Crystal, Symmetry, System, Theory, Remark, Result
CuSbAs2, I-42d, "neutral As vacancy, As-rich", r²SCAN+rVV10, -, unrelaxed formation energy E_f 1.19 eV; variation of the total magnetic moment 0.0 μB
strontium thiocyanate, "C2/c, #15", "neutral strontium vacancy defect, Sr-rich", r²SCAN, -, unrelaxed formation energy E_f 9.49 eV; variation of the total magnetic moment 2 μB
Heusler MgNi₂In, "Fm3̄m, #225", "neutral magnesium vacancy defect, Mg-rich", r²SCAN, ends as Ni on Mg's site beside a vacancy of Ni, unrelaxed formation energy E_f 2.30 eV; variation of the total magnetic moment 0.0 μB
NiAs-type PtSb, P63/mmc, "neutral Sb vacancy, Sb-rich", r²SCAN, -, unrelaxed formation energy E_f 1.83 eV; variation of the total magnetic moment 0.0 μB
CaCu₂Si₂ (calcium copper silicide), "I4/mmm, #139", "neutral calcium vacancy defect, Ca-rich", r²SCAN, -, unrelaxed formation energy E_f 3.97 eV; variation of the total magnetic moment 0.0 μB
TaCoP (tantalum cobalt phosphide), "Pnma, #62", "neutral tantalum vacancy defect, Ta-rich", r²SCAN, -, unrelaxed formation energy E_f 1.69 eV; variation of the total magnetic moment -3.2 μB
dicalcium stannate, "Pbam, #55", "neutral oxygen vacancy defect, site 4h at 0.14 0.81 0.5, O-rich", r²SCAN, -, unrelaxed formation energy E_f 5.62 eV; variation of the total magnetic moment 0.0 μB
Li₂TaNbO₆ (lithium tantalum niobium oxide), "R3, #146", "neutral oxygen vacancy defect, site 9b at 0.05 0.7 0.28, O-rich", r²SCAN, -, unrelaxed formation energy E_f 6.80 eV; variation of the total magnetic moment 0.0 μB
Mo-Ru compound MoRu₇, "P6̄m2, #187", "neutral molybdenum vacancy defect, Mo-rich", r²SCAN, -, unrelaxed formation energy E_f 3.97 eV
U-Ni-Sn compound U₃Ni₃Sn₄, "I4̄3d, #220", "neutral uranium vacancy defect, U-rich", r²SCAN, -, unrelaxed formation energy E_f 3.44 eV; variation of the total magnetic moment 2.3 μB
gadolinium disilicate, "Pnma, #62", "neutral gadolinium vacancy defect, Gd-rich", r²SCAN, -, unrelaxed formation energy E_f 17.01 eV; variation of the total magnetic moment 4 μB
ordered Mg₀.₁₂₅Cd₀.₈₇₅Te, "F4̄3m, #216", "neutral magnesium vacancy defect, Mg-rich", r²SCAN+rVV10, -, unrelaxed formation energy E_f 4.24 eV; variation of the total magnetic moment 0.0 μB
Sr₂Fe₃O₃Se₂, "Pbam, #55", "neutral oxygen vacancy defect, site 4g at 0.23 0.08 0, O-rich", r²SCAN, -, unrelaxed formation energy E_f 5.40 eV; variation of the total magnetic moment 0.0 μB
Nb-Zn compound NbZn₁₆, "Cmcm, #63", "neutral niobium vacancy defect, Nb-rich", r²SCAN, -, unrelaxed formation energy E_f 2.25 eV; variation of the total magnetic moment 0.0 μB
Ni₂₁Zn₂B₂₀ (nickel zinc boride), "I4/mmm, #139", "neutral nickel vacancy defect, site 8j at 0.24 0.5 0, Ni-rich", r²SCAN, -, unrelaxed formation energy E_f 1.01 eV; variation of the total magnetic moment 0.0 μB
Zr₃Te (zirconium telluride), "I4̄, #82", "neutral zirconium vacancy defect, site 8g at 0.02 0.14 0.23, Zr-rich", r²SCAN, -, unrelaxed formation energy E_f 1.47 eV; variation of the total magnetic moment 0.0 μB
BaBi₂O₄ (barium bismuth oxide), "C2/m, #12", "neutral bismuth vacancy defect, site 4i at 0.43 0 0.74, Bi-rich", r²SCAN+rVV10, -, unrelaxed formation energy E_f 7.75 eV; variation of the total magnetic moment 1 μB
Zn₄P₆N₁₂S, "I4̄3m, #217", "neutral phosphorus vacancy defect, P-rich", r²SCAN, -, unrelaxed formation energy E_f 13.42 eV; variation of the total magnetic moment 1 μB
Y-Pt-Al compound YPt₅Al₂, "I4/mmm, #139", "neutral platinum vacancy defect, site 2b at 0 0 0.5, Pt-rich", r²SCAN, -, unrelaxed formation energy E_f 1.27 eV; variation of the total magnetic moment 0.0 μB
Sc-Pd-Sn compound Sc₃Pd₁₂Sn, "P4/mmm, #123", "neutral palladium vacancy defect, site 1d at 0.5 0.5 0.5, Pd-rich", r²SCAN, -, unrelaxed formation energy E_f 1.13 eV; variation of the total magnetic moment 0.0 μB
Ba₅Sb₅As₂, "C2/m, #12", "neutral arsenic vacancy defect, As-rich", r²SCAN+rVV10, -, unrelaxed formation energy E_f 0.55 eV
Na₂Ba₂UO₂S₄, "P1̄, #2", "neutral oxygen vacancy defect, O-rich", r²SCAN, -, unrelaxed formation energy E_f 4.99 eV
Yb-Bi compound YbBi₂, "Cmcm, #63", "neutral bismuth vacancy defect, site 4c at 0 0.74 0.25, Bi-rich", r²SCAN+rVV10, -, unrelaxed formation energy E_f 1.15 eV; variation of the total magnetic moment 0.0 μB
La-Y-Ru-Ga compound LaYRu₂Ga₂, "P3̄m1, #164", "neutral ruthenium vacancy defect, Ru-rich", r²SCAN, "Another defect let the crystal relax to a form that is 5 meV per atom lower, so the crystal may be unstable, though in a metal so small a gain may come from the sampling of k-points", unrelaxed formation energy E_f 0.61 eV; variation of the total magnetic moment 0.0 μB